DFT results

Ba2SnSb2 (Immm)
functional: r2SCAN+rVV10
stiffness coefficient c44: 15.4 GPa
stiffness coefficient c55: 27.7 GPa
stiffness coefficient c66: 32.2 GPa

Au(SeO3)Cl (P-1)
functional: r2SCAN+rVV10
stiffness coefficient c11: 32.8 GPa
stiffness coefficient c12: 21.5 GPa
stiffness coefficient c13: 14.3 GPa
stiffness coefficient c22: 86.9 GPa
stiffness coefficient c23: 21.9 GPa
stiffness coefficient c33: 47.7 GPa

CuInHfSe3 (P2_1/m)
functional: r2SCAN
stiffness coefficient c44: 25.0 GPa
stiffness coefficient c55: 16.9 GPa
stiffness coefficient c66: 15.6 GPa
stiffness coefficient c15: 0.4 GPa
stiffness coefficient c25: -0.5 GPa
stiffness coefficient c35: 19.4 GPa

La2Zn4AlSi3 (P-4m2)
functional: r2SCAN
stiffness coefficient c11: 129 GPa
stiffness coefficient c12: 52.9 GPa
stiffness coefficient c13: 66.4 GPa
stiffness coefficient c33: 140 GPa
stiffness coefficient c44: 59.2 GPa
stiffness coefficient c66: 51.4 GPa